Computed values

| Formula | Space group | Method | Calculated energy band gap [eV] | measured |
|---|---|---|---|---|
| zinc-blende InP | F-43m | LAK | 1.4 | band gap 1.35 eV (300 K) |